Calculated properties

r2SCAN's bands with HSE06's correction to the gap (with spin-orbit coupling) predicts that RbAcO$_2$ [No. 166] (temperature: 300, doping: 20) has a computed band gap with SOC (negative for band overlap) of 4.02 eV.
r2SCAN's bands with HSE06's correction to the gap (with spin-orbit coupling) gives KLi3TiSe4 [P-43m] (temperature: 600, doping: 21) a computed band gap with SOC (negative for band overlap) of 3.29 eV.